DFT results

Compound & Space group & Theory & Remark & Result \\
\hline
ScTaP$_2$Cl$_2$ & P2/m & PBE+D3(BJ) & - & unit cell volume 121.4 Å³; number of formula units Z 1; volume per atom 20.23 Å³ \\
Ba$_4$LaO$_4$N & I4 & r2SCAN & - & unit cell volume (Z = 2) 418.8 Å³ \\
YBiO$_2$I$_2$ & P4mm & HSE06+D3(BJ) & - & unit cell volume 136.7 Å³; number of formula units Z 1 \\
La$_2$CuSnO$_6$ & R$\bar{3}$ & PBE & - & unit cell volume (hexagonal axes) 399.7 Å³; number of formula units Z 3 \\
MgCuGa & Imma & r2SCAN & - & unit cell volume (12 atoms) 183.8 Å³ \\
ErCoZn & Imma & HSE06 & doubtful & unit cell volume 217.4 Å³; number of formula units Z 4; volume per atom 18.12 Å³ \\
Mg$_5$NbO$_6$ & C2/m & PBEsol & doubtful: a missing or small moment may come from starting with too little spin, or none & unit cell volume 234.8 Å³; number of atoms in the cell 24 \\
WAsO$_4$ & Amm2 & PBEsol & doubtful: two programs disagree under PBEsol & unit cell volume (Z = 2) 188.0 Å³; volume per atom 15.66 Å³ \\